crystal  space group  theory  result
NiAl2O5  C2/m  r2SCAN+U  cell volume 311.7 Å³; number of atoms in the cell 32
wurtzite GaP  P63mc  GGA-PBE  cell volume (Z = 2) 85.19 Å³; volume per atom 21.30 Å³